DFT results

1. Fe₂V₄O₁₃ (space group P2₁/c, #14): r2SCAN+U shifted to the HSE06 gap n at 589 nm along the indicatrix axis 43° from the crystallographic c axis 2.15, index of refraction at 589 nm along a principal axis tilted 29° from a 2.17, refractive index for 589 nm light polarised parallel to the b-axis 2.20